Computed values

Rh2SbO6 (space group #136) was studied in r2SCAN, where its N(EF) equals 0.21 per eV per atom.
Within r2SCAN, BiPd8Ca3 (space group #160) is found to have a N(EF) of 0.63 per eV per atom.
ZnNbHf (space group #38) was studied in r2SCAN, where its N(EF) equals 0.87 per eV per atom.
Within r2SCAN+rVV10, Pt2CoTe6 (space group #162) is found to have a N(EF) of 0.19 per eV per atom.
Pt6CoTi (space group #123) was studied in r2SCAN, where its N(EF) equals 0.72 per eV per atom.
Ta3Nb3Rh2 (space group Pmm2) was studied in r2SCAN, where its N(EF) equals 0.46 per eV per atom.
Within r2SCAN, Al3Zn2Ag6 (space group #166) is found to have a N(EF) of 0.30 per eV per atom.
VPd3Te4 (space group #160) was studied in r2SCAN+rVV10, where its N(EF) equals 0.43 per eV per atom.
Within r2SCAN, FeVZr (space group #74) is found to have a N(EF) of 0.69 per eV per atom.
Within r2SCAN, PtPd2Mg8 (space group #12) is found to have a N(EF) of 0.32 per eV per atom.
Within r2SCAN, A15 Mo3Pt (space group Pm-3n) is found to have a N(EF) of 0.94 per eV per atom.
Within r2SCAN, Al4CuY5 (space group #123) is found to have a N(EF) of 0.62 per eV per atom.